Al9Fe8Nb3 (P4/mmm, No. 123); r2SCAN meta-GGA; unit cell volume 271.2 Å³; number of formula units Z 1
CsRbOs4O12 (I-4m2); DFT (PBEsol); unit cell volume 517.0 Å³; number of atoms in the cell 36
Sn2SeBr2 (R-3m, No. 166); r2SCAN+rVV10; unit cell volume (hexagonal axes) 463.8 Å³; number of formula units Z 3
B2 sodium chloride (Pm-3m, No. 221); PET-OMat-S+D3(BJ) (machine-learned potential); unit cell volume 40.45 Å³; number of atoms in the cell 2
CoMn3S4 (Pm); r2SCAN meta-GGA; unit cell volume 164.2 Å³; number of atoms in the cell 8
CdCuKS2 (Cmme, No. 67); LDA+U; unit cell volume 441.6 Å³; number of formula units Z 4
PdCs2Se8 (I4_1/acd, No. 142); HSE06 hybrid DFT; unit cell volume (Z = 8) 3134 Å³
CsPo (Pbam, No. 55); DFT (PBEsol); unit cell volume 357.6 Å³; number of atoms in the cell 8
CuMgF4 (P2_1/c, No. 14); HSE06 hybrid DFT; unit cell volume 135.5 Å³; number of formula units Z 2
AlGaNP (R3m, No. 160); r2SCAN meta-GGA; unit cell volume (hexagonal axes, 12 atoms) 186.1 Å³; volume per atom 15.51 Å³
ZnRb2Cl2Br2 (I4/mmm, No. 139); DFT (PBEsol); unit cell volume 412.0 Å³; number of atoms in the cell 14
AlNi8B2 (C2/m, No. 12); r2SCAN meta-GGA; unit cell volume (22 atoms) 218.9 Å³
WPd4 (I4/m); EAM (force field); unit cell volume (10 atoms) 155.5 Å³
LaNbO4 (I41/a); DFT (PBE); unit cell volume 346.9 Å³; number of formula units Z 4; volume per atom 14.45 Å³
CoAg (Fdd2); EAM (force field); unit cell volume (Z = 16) 456.8 Å³
Hg3ZnTe4 (Amm2, No. 38); BEEF-vdW; unit cell volume 578.9 Å³; number of formula units Z 2
VSi2O6 (C2); r2SCAN+U; unit cell volume (18 atoms) 250.0 Å³
ZnCdS2 (P3m1, No. 156); CHGNet 0.3.0 (machine-learned potential); unit cell volume 185.2 Å³; number of formula units Z 2; volume per atom 23.15 Å³
La2Pd4Ge3Bi (P-4m2); r2SCAN meta-GGA; unit cell volume (Z = 1) 208.3 Å³; volume per atom 20.83 Å³
Al2In4PSb5 (P3m1, No. 156); r2SCAN meta-GGA; unit cell volume (Z = 1) 379.2 Å³
rubidium hexafluorobromate (R-3m, No. 166); DFT-LDA; unit cell volume (hexagonal axes) 364.6 Å³; number of formula units Z 3
Ta2NaRbO6 (R3m, No. 160); r2SCAN meta-GGA; unit cell volume (hexagonal axes) 382.8 Å³; number of atoms in the cell 30
Sn2In2Ag3 (I4mm, No. 107); PET-OMat-S (machine-learned potential); unit cell volume 323.9 Å³; number of formula units Z 2
TlOCl (Pmmn); r2SCAN+D3(BJ); unit cell volume 126.5 Å³; number of formula units Z 2